With HSE06 hybrid DFT, we obtain for Cd4TeSe3(010) [#25] (top layer CdSe, then CdSe and CdTe, from the bulk band edges) a surface electron affinity of 4.69 eV.